Calculated properties

compound; space group; case; theory; remark; result
CuWAl6; P4/mmm; -; PBE; -; density of states within about 0.2 eV of the Fermi level 0.629 states/eV per atom
NiAs-type SnCu; P6₃/mmc, #194; -; r2SCAN; -; "density of states within about 0.2 eV of the Fermi level 0.316 states/eV per atom; mean Fermi velocity 11.95 10⁵ m/s"
trigonal PtSeTe; P3m1, #156; (112̄0) surface, 9.8 Å thick film; PBE; -; density of states within about 0.2 eV of the Fermi level 0.300 states/eV per atom
A15 Nb₃Sb; -; -; revPBE; doubtful; density of states within about 0.2 eV of the Fermi level 0.499 states/eV per atom